DFT results

With LDA, we obtain for Zr4CoCu (P4/mcc, No. 124) (compare: mixture) a calculated Eg (LDA) of 0.00 eV.
Calculations on Li(NH3)I (Cmc21) with r2SCAN+rVV10 yield a C11 of 22.8 GPa, a C12 of 9.3 GPa, a C13 of 11.6 GPa, a C22 of 26.0 GPa, a C23 of 8.8 GPa and a C33 of 17.6 GPa.
With r2SCAN+rVV10, we obtain for bilayer NaW2O2Br6 (remark: this method failed a lab check: normal stiffness) an out-of-plane interlayer force constant per unit area of 44.3 GPa/nm.
With HSE06, we obtain for NaFeNbSe3 (P21/m, No. 11) a calculated bandgap of 0.84 eV.
With DD-RSH-CAM, we obtain for a S-on-Zn antisite (S_Zn) in 8H-ZnS (site 2b at 1/3 2/3 0.75) a (−2/−1) CTL above the VBM of 2.73 eV and a (−2/−1) CTL below the CBM of 1.37 eV.
With HSE06, we obtain for EuIrTlH6 (F-43m, No. 216) a calculated direct band gap of 2.13 eV.
With r2SCAN+rVV10, we obtain for SrZn2P2 (0001)/V2MoO8 (010) an interface separation energy of 0.96 J m-2 and a shortest film–substrate distance of 2.04 Å.
Calculations on CsInI2 (C2/c, No. 15) with LDA (remark: doubtful: it relaxed to a cell whose proportions differ from the given one's by over 8%) yield a volume of 44.6 Å3/atom.